Computed values

We ran r²SCAN+rVV10 on F2Te3Zr2 in P2/m and found that its total magnetic moment is 0.00 μB/formula unit.